First-principles data

| Compound | Symmetry | System | Theory | Remark | Result |
|---|---|---|---|---|---|
| C49-TiSi2 on AlSb(110) | - | - | r2SCAN | - | interface energy 0.98 J/m² |
| NaZn₂HP₂O₈ | P-1 | - | r2SCAN shifted to the HSE06 gap | - | refractive index at long wavelengths 1.55; electronic permittivity 2.41; refractive index at 589 nm 1.56; birefringence at long wavelengths 0.024; birefringence at 589 nm 0.024; Abbe number 73 |
| VMnP₂O₇ | C2 | - | r2SCAN+U | - | rms displacement at 298 K (Mn, a) 0.103 Å; rms displacement at 298 K (Mn, b) 0.078 Å; rms displacement at 298 K (Mn, c) 0.106 Å; rms displacement at 298 K (V, a) 0.079 Å; rms displacement at 298 K (V, b) 0.069 Å; rms displacement at 298 K (V, c) 0.075 Å |
| 2H-InCuO₂ | P6₃/mmc | Oᵢ | r2SCAN with HSE06 band edges | - | zero phonon line (electron capture at charge +1) 1.09 eV; relaxation energy (electron capture at charge +1) 0.20 eV; emission peak if radiative (electron capture at charge +1) 0.89 eV; emission width at 300 K (electron capture at charge +1) 0.24 eV |
| RuURbO₆ | Imma | - | r2SCAN | - | hole mass (along a) 0.65 m_e; hole mass (along c) 5.3 m_e; hole mass (along b) 8.2 m_e |
| open-framework Si (Si24) | Cmcm | +1% biaxial strain in (010), no Poisson relaxation | EDIP (force field) | - | lowest optical phonon at the zone centre (negative if imaginary) 28.58 cm⁻¹ |
| Zr2NiCu | P21/m | - | r2SCAN | - | density 7.43 g/cm³; energy above competing phases 15 meV/atom; cohesive energy 5.26 eV/atom; states at Fermi level 0.59 per eV per atom |
| Ti4NH | I41md | - | r2SCAN | - | net moment 0.00 μB/atom |
| KSb₂ | C2/m | - | r2SCAN + SOC | The undoped crystal's own electrons and holes change the coefficient by 10 μV/K or more up to 10¹⁹ per cm³ at 600 K and up to 10²⁰ at 900 K, and the second set's often at heavier doping and lower temperature too. Those values, of which some even have their sign reversed, hang on the gap, and on giving electrons and holes the same relaxation time. r2SCAN usually makes a gap too narrow. HSE06 gives these bands a gap of 0.64 eV | undoped Seebeck coefficient (third, 300 K) 123 μV/K; undoped Seebeck coefficient (third, 600 K) 127 μV/K; undoped Seebeck coefficient (third, 900 K) 98 μV/K |
| MgSnO3 | I4/mcm | electrons | r2SCAN + SOC | - | Seebeck coefficient at 300 K (doping 1e+18 per cm³) -322 μV/K; Seebeck coefficient at 300 K (doping 1e+19 per cm³) -142 μV/K; Seebeck coefficient at 300 K (doping 1e+20 per cm³) -38 μV/K |
| Rh₃Mg₂Si | Cmmm | - | r2SCAN | - | absorption of a small sphere in water (400 to 700 nm) 19 μm²/μm³; absorption of a small sphere in water (700 to 1350 nm) 6.0 μm²/μm³ |
| Al₂Y₂Ca | P4/mbm | - | r2SCAN | - | electrons per atom (filled shells, Y 4d) 2.1; band centre from the Fermi level (filled shells, Y 4d) -1.34 eV; electrons per atom (filled shells, Al 3p) 2.6; band centre from the Fermi level (filled shells, Al 3p) -1.59 eV |
| EuPd2Pt3 | P6/mmm | - | r2SCAN | - | nearest neighbours (Pt–Pt) 2.68 Å; nearest neighbours (Pd–Pt) 2.70 Å; nearest neighbours (Eu–Pd) 3.09 Å |
| Mn₂Ca₃Ba₃N₈ | P2₁2₁2₁ | - | r2SCAN | - | mean Bader basin volume (Ba) 24.6 Å³; mean Bader basin volume (Ca) 12.9 Å³; mean Bader basin volume (Mn) 7.9 Å³; mean Bader basin volume (N) 17.3 Å³ |
| IrLa₂Ge₃ | P6/mmm | - | r2SCAN | - | plasma frequency 2.89 eV; rms Fermi velocity 3.93 ×10⁵ m/s; resistivity times mean free path 24.8 ×10⁻¹⁶ Ω m²; lowest plasma frequency 2.78 eV; highest plasma frequency 3.11 eV; resistivity times mean free path along best axis 21.2 ×10⁻¹⁶ Ω m² |
| NbGaBa₂O₆ | P4/mmm | - | DD-RSH-CAM | - | calculated smallest direct gap 3.478 eV |